First-principles data

- Bi₂ZnNiO₆ [P2₁/c]: r2SCAN+U log moment slope with log volume 0.64, hydrostatic bulk modulus 112 GPa
- La₂Pd₉Al₁₆ [Immm]: r²SCAN electrons per atom (filled shells, Al 3p) 2.1, band centre from the Fermi level (filled shells, Al 3p) -3.65 eV
- Ca5Ga6O14 [Cmc21], (100) surface, ending in CaGa2O4 over 2 O, from the bulk band edges: HSE surface ionization energy 7.77 eV
- rhombohedral pyrochlore La₃Zn₂Sb₃O₁₄: HSE calculated least direct gap 4.00 eV, calculated band gap with spin-orbit coupling 3.99 eV, calculated least direct gap with spin-orbit coupling 3.99 eV